1. K2RhOs3O12 (R-3m): r²SCAN K 3p orbital occupancy per atom 6.0, K 3p-band center vs. EF (occupied states) -13.63 eV, Rh 4d orbital occupancy per atom 7.1, Rh 4d-band center vs. EF (occupied states) -2.99 eV, Os 5d orbital occupancy per atom 5.1, Os 5d-band center vs. EF (occupied states) -5.59 eV
2. V2MoGe (P42/mmc): r²SCAN V 3d orbital occupancy per atom 4.0, V 3d-band center vs. EF (occupied states) -1.48 eV, Mo 4d orbital occupancy per atom 5.4, Mo 4d-band center vs. EF (occupied states) -2.54 eV, Ge 4s orbital occupancy per atom 1.3, Ge 4s-band center vs. EF (occupied states) -9.70 eV
3. CsTlNbBr6 (C2/c): r2SCAN+rVV10 Cs 5p orbital occupancy per atom 6.0, centroid of the occupied Cs 5p PDOS (E_VBM = 0) -8.56 eV, Tl 6s orbital occupancy per atom 1.9, centroid of the occupied Tl 6s PDOS (E_VBM = 0) -4.90 eV, Tl 6p orbital occupancy per atom 0.8, Nb 4d orbital occupancy per atom 3.6
4. SrRh2Ga2 (I4/mmm): r²SCAN Rh 4d orbital occupancy per atom 8.5, Rh 4d-band center vs. EF (occupied states) -2.47 eV, Ga 4s orbital occupancy per atom 1.3, Ga 4s-band center vs. EF (occupied states) -6.85 eV, Ga 4p orbital occupancy per atom 2.2, Ga 4p-band center vs. EF (occupied states) -2.84 eV
5. Zr5Ga2Sb (I4/mcm): r²SCAN Zr 4d orbital occupancy per atom 3.1, Zr 4d-band center vs. EF (occupied states) -1.38 eV, Ga 4s orbital occupancy per atom 1.1, Ga 4s-band center vs. EF (occupied states) -6.40 eV, Ga 4p orbital occupancy per atom 2.4, Ga 4p-band center vs. EF (occupied states) -1.98 eV
6. Ba3Pt2Au4 (C2/m): r²SCAN Ba 5p orbital occupancy per atom 6.0, Ba 5p-band center vs. EF (occupied states) -13.56 eV, Pt 5d orbital occupancy per atom 9.4, Pt 5d-band center vs. EF (occupied states) -2.26 eV, Au 5d orbital occupancy per atom 9.8, Au 5d-band center vs. EF (occupied states) -4.34 eV
7. LaAg4Zn8 (I4/mmm): r²SCAN Zn 3d orbital occupancy per atom 10, Zn 3d-band center vs. EF (occupied states) -7.46 eV
8. Sr2TiRh4As3 (P-4m2): r²SCAN Ti 3d orbital occupancy per atom 2.8, Ti 3d-band center vs. EF (occupied states) -2.20 eV, Rh 4d orbital occupancy per atom 8.5, Rh 4d-band center vs. EF (occupied states) -2.85 eV, As 4s orbital occupancy per atom 1.6, As 4s-band center vs. EF (occupied states) -11.93 eV
9. Y6SbP2Te3 (C2/m): r2SCAN+rVV10 Y 4d orbital occupancy per atom 2.1, Sb 5s orbital occupancy per atom 1.5, Sb 5s-band center vs. EF (occupied states) -9.85 eV, Sb 5p orbital occupancy per atom 3.9, Sb 5p-band center vs. EF (occupied states) -2.87 eV, P 3p orbital occupancy per atom 4.0
10. RhGe13Si17P (P1): r²SCAN Si 3p orbital occupancy per atom 2.7, Si 3p-band center vs. EF (occupied states) -4.22 eV, P 3p orbital occupancy per atom 3.6, P 3p-band center vs. EF (occupied states) -4.56 eV
11. La6CuGa5 (Cmmm): r²SCAN La 5d orbital occupancy per atom 2.2, La 5d-band center vs. EF (occupied states) -1.86 eV, La 4f orbital occupancy per atom 0.2, La 4f-band center vs. EF (occupied states) -1.01 eV, Cu 3d orbital occupancy per atom 9.7, Cu 3d-band center vs. EF (occupied states) -2.68 eV
12. 1T-MoS2: r2SCAN+rVV10 Mo 4d orbital occupancy per atom 5.1, Mo 4d-band center vs. EF (occupied states) -3.88 eV, S 3p orbital occupancy per atom 4.3, S 3p-band center vs. EF (occupied states) -4.16 eV
13. Rb2AgInF6 (Fm-3m): r²SCAN Rb 4p orbital occupancy per atom 6.0, centroid of the occupied Rb 4p PDOS (E_VBM = 0) -9.85 eV, Ag 4d orbital occupancy per atom 9.9, centroid of the occupied Ag 4d PDOS (E_VBM = 0) -0.87 eV, In 5s orbital occupancy per atom 0.4, centroid of the occupied In 5s PDOS (E_VBM = 0) -6.65 eV
14. Ba4CoTa10O30 (Imm2): r2SCAN+U O 2p orbital occupancy per atom 5.0, centroid of the occupied O 2p PDOS (E_VBM = 0) -2.54 eV
15. LiHP2O6 (C2/c): r²SCAN H 1s orbital occupancy per atom 0.4, centroid of the occupied H 1s PDOS (E_VBM = 0) -7.80 eV, P 3p orbital occupancy per atom 1.2, centroid of the occupied P 3p PDOS (E_VBM = 0) -5.65 eV, O 2p orbital occupancy per atom 5.0, centroid of the occupied O 2p PDOS (E_VBM = 0) -2.86 eV
16. KZnScCl6 (P-31c): r2SCAN+rVV10 K 3p orbital occupancy per atom 6.0, centroid of the occupied K 3p PDOS (E_VBM = 0) -10.99 eV, Zn 3d orbital occupancy per atom 10, centroid of the occupied Zn 3d PDOS (E_VBM = 0) -4.63 eV, Sc 3d orbital occupancy per atom 1.5, Cl 3p orbital occupancy per atom 5.6